First-principles data

* La₃AgGeS₇ (No. 173): r²SCAN mean Bader atomic volume of silver 18.0 Å3, mean Bader atomic volume of lanthanum 20.9 Å3, mean Bader atomic volume of germanium 12.0 Å3, mean Bader atomic volume of sulfur 26.8 Å3
* Rh₆Sn₅B₂ (No. 189): HSE06 with spin–orbit coupling intrinsic S at room temperature 5 μV/K, intrinsic S at 600 K 6 μV/K, intrinsic S at 900 K 4 μV/K
* CaIn₂GeO₆ (No. 146), R3 ordering, 80% unlike pairs: r2SCAN-L theoretical band gap Eg 2.0 eV
* Eu₄Pa₃O₁₂ (No. 1): HSE06 theoretical spin-resolved band gap (one channel) 5.13 eV
* CaMg₃SiN₄ (No. 88), substitutional P on the Si site: r2SCAN with HSE06 band edges full width at half maximum of the emission band at room temperature for hole capture at charge 0 0.65 eV
* Sr₂Ca₃Sn₄ (No. 14): r²SCAN resistivity–mean free path product along the worst axis 79.9 ×10⁻¹⁶ Ω m²
* Er3Rh3Ga8 (Immm): r²SCAN unscreened free-carrier plasma energy ħω_p 3.20 eV, lowest principal unscreened plasma frequency 2.39 eV, energy of the lowest plasmon mode 14.44 eV, percentage of solar radiation absorbed by an opaque slab 44 %, T_lum (film thickness 10 nm) 24 %, spectral width of the indefinite-permittivity range 0.00 eV
* Lu₂MgHfO₆ (No. 14): r²SCAN heat of formation -3.6 eV atom⁻¹
* LiMnUS₄ (No. 74): r²SCAN mean atomic volume 22 Å³/atom
* Mn₂TiSe₄ (No. 8): r²SCAN elastic constant C46 1.2 GPa
* Mg₁₆FeAl₁₂ (No. 160): r²SCAN mean atomic volume 19 Å³/atom
* KMg₄P₃ (No. 123): AM05 c33 41.69 GPa, c44 1.63 GPa, νH 0.314
* ZnSn(BO₃)₂ (No. 148): HSE06 heat of formation -2.1 eV atom⁻¹
* Rh₃Cu₂Ag₂ (No. 139): PET-OMat-S (machine-learned potential) configurational energy (Cmcm ordering taken as zero) -10.39 meV atom⁻¹
* Fe₇Al (No. 225): PBEsol+SOC (remark: doubtful: the result may owe much to the strain of another method's geometry) largest on-site spin moment 2.183 μ_B
* galaxite (MnAl₂O₄): r2SCAN+U (remark: without scattering by spins) κph,a (300 K, r2SCAN+U BTE) 18.74 W/m·K, lattice thermal conductivity along the b axis at room temperature (BTE, r2SCAN+U) 18.74 W/m·K, κL along c at room temperature (r2SCAN+U, phonon BTE) 18.74 W/m·K, largest eigenvalue of κ_lat (r2SCAN+U, phonon BTE, T = 300 K) 18.74 W/m·K, average κL at room temperature without isotope scattering (r2SCAN+U, phonon BTE) 18.77 W/m·K